Calculated properties

* Y2Ga3ScN6 (C2, No. 5): PET-MAD-S 1.6 (machine-learned potential) volume of the unit cell 277.2 Å³, number of formula units Z 2
* SnTe3 (P4/mmm, No. 123): WC unit cell volume (Z = 1) 124.2 Å³
* chalcopyrite copper thiogallate: SCAN cell volume (16 atoms) 298.9 Å³
* HfTiRu2 (Fm-3m, No. 225): SevenNet-0 (machine-learned potential) volume of the unit cell 255.0 Å³, number of formula units Z 4